Compound; Symmetry; Theory; Shear modulus [GPa]; Young's modulus E [GPa]; Negative ratio of transverse to axial strain; Theoretical density [g cm⁻³]; K [GPa]; Universal anisotropic index
Ca4PdGa3; Pmm2; DFT (r2SCAN); 20.7; 53.2; 0.28; 3.86; 39.7; 1.4